formula	symmetry	method	formation energy from the elements [eV/atom]
Na6BiSb	P4/nmm	r2SCAN+rVV10	-0.52
CsSn2Ta3O10	Amm2	DFT-PBE	-2.35